DFT results

- ordered Ba$_{0.5}$Sr$_{0.5}$TiO$_{3}$ (Pm): rigid-ion Morse (force field) (remark: doubtful) unit cell volume (10 atoms) 124.5 Å³
- Mg$_{2}$O$_{5}$Sc$_{2}$ (C2/m): r²SCAN unit cell volume 200.5 Å³, number of formula units Z 2
- CoCr$_{2}$O$_{6}$Sn (R3): r²SCAN unit cell volume (hexagonal axes) 312.7 Å³, number of atoms in the cell 30
- C16H15AgN4O3S (P-1): r2SCAN+rVV10 unit cell volume (80 atoms) 842.4 Å³
- Ba5Sb2O2 (Pnma): HSE06 unit cell volume 1261 Å³, number of formula units Z 4, volume per atom 35.02 Å³
- KFeO2 (Pbca): HSE06 unit cell volume (64 atoms) 1010 Å³
- Bi$_{2}$O$_{6}$PdZn (P2$_{1}$/c): r²SCAN unit cell volume (20 atoms) 249.8 Å³
- HgSnSe2 (P4/mmm): SevenNet-l3i5 (machine-learned potential) unit cell volume (4 atoms) 104.5 Å³
- ZrTc4Ge3 (Im-3m): r²SCAN unit cell volume (16 atoms) 235.8 Å³
- CaHf$_{2}$O$_{5}$ (Imm2): r2SCANh unit cell volume (Z = 2) 199.7 Å³, volume per atom 12.48 Å³
- HfZrCo2Pd2Zn2 (P-4m2): PBEsol unit cell volume 116.2 Å³, number of atoms in the cell 8
- LaRu2SbN (Cmcm): r²SCAN unit cell volume 360.6 Å³, number of atoms in the cell 20, volume per atom 18.03 Å³
- Mn (Pm-3n): PBEsol unit cell volume (8 atoms) 83.23 Å³
- As$_{7}$Ga$_{4}$In$_{3}$ (R3m): PET-OMAD-S (machine-learned potential) unit cell volume (hexagonal axes, 42 atoms) 1055 Å³, volume per atom 25.11 Å³
- C$_{3}$TaTiW (Imm2): r²SCAN unit cell volume 126.0 Å³, number of formula units Z 2
- orthorhombic FeHoO$_{3}$: HSEsol unit cell volume 216.2 Å³, number of atoms in the cell 20
- Au$_{2}$ClI (Amm2): r2SCAN+rVV10 unit cell volume 234.2 Å³, number of formula units Z 2
- Na$_{2}$S$_{4}$TaTi (P2/m): r²SCAN unit cell volume 145.6 Å³, number of formula units Z 1
- CuTa$_{5}$ (Cmmm): HSE06 unit cell volume (Z = 2) 205.6 Å³
- Ti2WMoSi4 (Pm): PET-MAD-S 1.6 (machine-learned potential) (remark: doubtful: it relaxed to a cell whose proportions differ from the given one's by over 8%) unit cell volume 114.4 Å³, number of formula units Z 1
- L12 Rh$_{3}$Zr (Pm-3m): PBE unit cell volume (4 atoms) 61.88 Å³
- AgAs$_{2}$AuBa$_{2}$ (P-6m2): PET-OMat-S (machine-learned potential) unit cell volume (6 atoms) 170.7 Å³, volume per atom 28.44 Å³
- Al3Sc6InGa2N12 (P-1): PBEsol unit cell volume 247.8 Å³, number of atoms in the cell 24
- Ba$_{2}$CO$_{6}$Te (P-1): r²SCAN unit cell volume (20 atoms) 341.8 Å³
- BaCd$_{2}$Li$_{3}$P$_{3}$ (R3m): r2SCAN+rVV10 unit cell volume (hexagonal axes, 27 atoms) 544.0 Å³
- KNpO$_{8}$S$_{2}$ (P-1): r2SCAN+U unit cell volume 319.0 Å³, number of atoms in the cell 24
- NbO$_{4}$Si (I4$_{1}$/amd): r²SCAN unit cell volume (24 atoms) 256.3 Å³, volume per atom 10.68 Å³
- Al$_{8}$Rh (I4/mmm): r2SCAN+SOC unit cell volume 275.0 Å³, number of atoms in the cell 18
- SnSb2Te4 (I-4m2): PBE unit cell volume 489.9 Å³, number of atoms in the cell 14
- CuNiPTe$_{2}$ (Cmc2$_{1}$): r²SCAN unit cell volume 402.8 Å³, number of formula units Z 4
- MnMoO$_{4}$ (Cmcm): r²SCAN unit cell volume (24 atoms) 331.7 Å³, volume per atom 13.82 Å³
- CaHg$_{4}$O$_{8}$Sr$_{3}$ (Pm): SevenNet-l3i5 (machine-learned potential) unit cell volume 259.9 Å³, number of formula units Z 1